DFT results

r²SCAN+rVV10 gives monoclinic MnS6V2 [C2/m] a monolayer WF of 5.92 eV, a M_tot (monolayer) of 5.02 μB per formula unit, a layer thickness between outermost atomic planes of 3.00 Å, a bulk interlayer spacing of 5.85 Å and a shortest interlayer contact of 3.58 Å.